{"formula": "In2AuPtSr", "sg": "P4/nmm", "xc": "r²SCAN", "ΔHf [eV atom⁻¹]": -0.72}
{"formula": "ZrO2", "sg": "P42/nmc", "xc": "r²SCAN0", "remark": "of the electrons alone, at long wavelengths", "RI": 2.13, "optical anisotropy Δn": 0.0960, "observed": "ZrO2 (baddeleyite, P21/c): size of the birefringence 0.07 (single crystal, at 589 nm); ZrO2 (tetragonal, P42/nmc): refractive index 2.05 (film, visible region, approximate)"}
{"formula": "TaLi5O5", "sg": "C2/m", "xc": "r²SCAN shifted to the HSE06 gap", "zero-frequency electronic refractive index": 1.82, "ε_inf": 3.32, "index of refraction at 589 nm": 1.85, "double refraction at long wavelengths": 0.031, "birefringence (λ = 589 nm)": 0.032, "Abbe value": 37}
{"formula": "Al9Co4Ti11", "sg": "Cmmm", "xc": "r²SCAN", "number of electrons in occupied 3d states per Ti atom": 3.0, "occupied Ti 3d band centre relative to EF [eV]": -1.89, "number of electrons in occupied 3d states per Co atom": 7.9, "occupied Co 3d band centre relative to EF [eV]": -2.44, "number of electrons in occupied 3p states per Al atom": 2.5, "occupied Al 3p band centre relative to EF [eV]": -3.11}
{"formula": "MgTaN2", "sg": "I41/amd", "xc": "r²SCAN+DMFT at 600 K, paramagnetic", "mass enhancement m*/m from DFT+DMFT": 1.07, "coefficient of the T-linear electronic heat capacity per formula unit in DMFT [mJ/(mol K²)]": 1.9, "DMFT instantaneous local magnetic moment [μB]": 1.52, "DMFT local moment m_loc on long timescales [μB]": 0.04, "PM-state E_gap (DMFT) [eV]": 0.0}
{"formula": "Np2ClF5", "sg": "Immm", "xc": "HSE", "calculated Eg^dir [eV]": 3.90}
{"formula": "AlPdCaSi2", "sg": "I-4m2", "xc": "MACE-MPA-0 (machine-learned potential)", "remark": "without LO-TO splitting", "highest optical phonon frequency at Γ [1/cm]": 400}
{"formula": "In2NbHf", "sg": "P4/mmm", "xc": "r²SCAN", "CIE 1976 lightness": 74, "a*": 3, "yellowness (b*)": 4, "CIELAB chroma C*": 5}
{"formula": "Yb (100) on a TiO2 (112) (I4_1/amd) substrate", "xc": "r²SCAN+rVV10", "remark": "this method failed a lab check: work of separation", "work per unit area to separate the interface into two free surfaces [J m-2]": 2.10}
{"formula": "VMnFeRu", "sg": "F-43m", "xc": "r²SCAN", "ΔHf [eV atom⁻¹]": -0.11}
{"formula": "Zr3Hf2P2Te4", "sg": "R-3m", "xc": "r²SCAN+rVV10", "D(EF) with spin-orbit interaction [per eV per atom]": 0.26}
{"formula": "CrGeSbO6", "sg": "P4_2nm", "xc": "r²SCAN+U", "maximum spin moment within an atomic sphere [μB]": 2.42, "stabilization energy of the best altermagnetic state over the best competing magnetic state [meV per magnetic atom]": -0.9}
{"formula": "Ta3AsP6O24", "sg": "R3", "xc": "r²SCAN", "remark": "signs depend on the cell's orientation", "piezoelectric stress coefficient e11 [C/m²]": -0.69, "piezoelectric stress coefficient e14 [C/m²]": 0.22, "piezoelectric stress coefficient e15 [C/m²]": -0.26, "piezoelectric stress coefficient e22 [C/m²]": -0.58, "piezoelectric stress coefficient e31 [C/m²]": -0.11, "piezoelectric stress coefficient e33 [C/m²]": 0.16}
{"formula": "Al3IrNi2Sc3", "sg": "P-62m", "xc": "r²SCAN", "average Bader volume per Sc atom [Å³]": 11.2, "average Bader volume per Ni atom [Å³]": 25.1, "average Bader volume per Ir atom [Å³]": 34.6, "average Bader volume per Al atom [Å³]": 9.8}
{"formula": "Ti3ZrMgS8", "sg": "R-3m", "xc": "r²SCAN", "electric field gradient Vzz at Mg [×10²¹ V/m²]": -0.12, "Mg-site field-gradient asymmetry parameter": 0.09, "absolute value of the nuclear quadrupole coupling constant of magnesium [MHz]": 0.565, "Mg NQR frequency ν_NQR (highest line) [MHz]": 0.169, "electric field gradient Vzz at Zr [×10²¹ V/m²]": -2.27, "Zr-site field-gradient asymmetry parameter": 0.01}
{"formula": "Nb6AlMgLiO11", "sg": "P2_1/m", "case": "(100) face", "xc": "r²SCAN", "surface energy γ [J m-2]": 1.50}